Sc2RuAl3 (R-3m); DFT (r2SCAN); energy above hull: 35 meV/atom; cohesive energy: 4.85 eV/atom; states at Fermi level: 0.64 per eV per atom; unenhanced Sommerfeld coefficient: 9.00 mJ/(mol K²); density: 4.40 g/cm³
HfRhPtZn (I-4m2); DFT (r2SCAN); energy above hull: 1 meV/atom; cohesive energy: 5.68 eV/atom; states at Fermi level: 0.26 per eV per atom; unenhanced Sommerfeld coefficient: 2.40 mJ/(mol K²); density: 14.47 g/cm³; formation energy with spin-orbit coupling: -0.939 eV/atom